intermetallic MnCo7 in Fm-3m, F interstitial defect; r2SCAN; interstitial fluorine binding energy: -0.22 eV; ΔV_rel(F_i): 13.8 Å^3; M_tot(host cell + one F atom) − M_tot(host cell): 0.72 Bohr magnetons